| compound | symmetry | method | result |
|---|---|---|---|
| KDyZnO3 | Cmcm | HSE06 | volume of the unit cell (Z = 4) 395.3 Å³; volume per atom 16.47 Å³ |
| La3Rh2P | Cmmm | r2SCAN | cell volume (Z = 2) 305.9 Å³; volume per atom 25.49 Å³ |
| Si2H5Cl3 | P-1 | r2SCAN+D4 | unit cell volume 365.6 Å³; number of atoms in the cell 20; volume per atom 18.28 Å³ |
| IrSF | P3m1 | SCAN+rVV10 | cell volume V 45.43 Å³; number of formula units Z 1; volume per atom 15.14 Å³ |
| Hf3Zr5C4S2O2 | Pm | MACE-MPA-0 (machine-learned potential) | cell volume 222.9 Å³; number of atoms in the cell 16 |
| CaScPt2 | Amm2 | r2SCAN+SOC | unit-cell volume (Z = 2) 163.6 Å³ |
| Mg5Pd6Ag4Si16 | F-43m | r2SCAN | volume of the conventional unit cell (124 atoms) 2046 Å³ |
| Pt7Cu5 | C2/m | MEAM (force field) | unit-cell volume (24 atoms) 333.9 Å³ |